DFT results

Compound	Space group	Case	Theory	Result
BaZnOSe	No. 63	conduction-band electrons	HSE06 + SOC	absolute Seebeck coefficient S(T = 900 K) at doping level N = 1e+18 cm⁻³ -556 uV/K; absolute Seebeck coefficient S(T = 900 K) at doping level N = 1e+19 cm⁻³ -360 uV/K; absolute Seebeck coefficient S(T = 900 K) at doping level N = 1e+20 cm⁻³ -178 uV/K
BaZn2SnGe	No. 107	-	r2SCAN	L* 78; a* value 1; CIELAB b* (+ yellow, − blue) -5; C*ab 5
Nb2Ir3Pt3	No. 69	-	r2SCAN+D3(BJ)-ATM	formation energy from the elements -0.62 eV atom⁻¹
FeTaTe5	No. 63	-	r2SCAN+rVV10	DOS at EF with SOC 0.37 per eV per atom